Calculated properties

NbS4Tl3 (Fdd2, orthorhombic), (100) surface plane; r²SCAN+rVV10 (remark: perhaps lowered by a distortion); E_surf: 0.29 J/m2
Cu4Sn2Sr (I4/mcm, tetragonal), (310) surface plane, top layer Cu, then Sn; DFT (r2SCAN); E_surf: 0.90 J/m2